Calculated properties

Calculations on O6 Si2 Sn1 (space group C222) with rigid-ion Morse (force field) yield a unit cell volume of 302.5 Å³ and a number of formula units Z of 2.
Calculations on Bi1 S3 Sb3 Te3 (space group Pm) with HSE06+D3 yield a unit cell volume (10 atoms) of 302.5 Å³.
With r²SCAN, we obtain for Co1 Ru1 S4 (space group P2₁/c) a unit cell volume of 174.8 Å³ and a number of formula units Z of 2.
Calculations on Al2PAs (space group R3m) with SevenNet-l3i5 (machine-learned potential) yield a unit cell volume (hexagonal axes) of 264.1 Å³ and a number of atoms in the cell of 12.
Calculations on CuIn2Al3O8 (space group Cm) with MACE-MPA-0 (machine-learned potential) yield a unit cell volume (Z = 2) of 318.3 Å³.
Calculations on B15 Na1 (space group Imma) with revTPSS yield a unit cell volume of 500.5 Å³ and a number of atoms in the cell of 64.
Calculations on Cd1 Cu2 S2 Se2 Si1 (space group C2) with PET-OMat-S (machine-learned potential) yield a unit cell volume (16 atoms) of 338.8 Å³.
Calculations on Au4 Rb4 S1 Se2 Te1 (space group Imm2) with PBEsol yield a unit cell volume of 782.0 Å³ and a number of formula units Z of 2.
Calculations on Fe1 Mn1 Mo2 V4 (space group Pmm2) with r²SCAN+rVV10 yield a unit cell volume of 103.1 Å³ and a number of atoms in the cell of 8.
Calculations on Ca4 Ge1 S1 Te4 (space group I4) with HSE06 yield a unit cell volume of 605.1 Å³ and a number of atoms in the cell of 20.
With r²SCAN, we obtain for S1 Se2 Zn3 (space group I-4m2) a unit cell volume of 259.4 Å³ and a number of formula units Z of 2.
With r²SCAN, we obtain for Pb5HgTe6 (space group C2/m) a unit cell volume of 812.3 Å³ and a number of formula units Z of 2.
Calculations on K2 O3 Os1 (space group P6₃/m) with r²SCAN yield a unit cell volume of 256.6 Å³, a number of formula units Z of 2 and a volume per atom of 21.38 Å³.
Calculations on Si1 Zr2 (space group I4/mcm) with optB88-vdW yield a unit cell volume (Z = 4) of 235.3 Å³ and a volume per atom of 19.61 Å³.
Calculations on double perovskite Ca₂FeMoO₆ with PET-OMat-S (machine-learned potential) yield a unit cell volume of 241.4 Å³ and a number of formula units Z of 2.
With LDA, we obtain for Mo3 S4 Se2 (space group P3m1) a unit cell volume of 157.6 Å³ and a number of atoms in the cell of 9.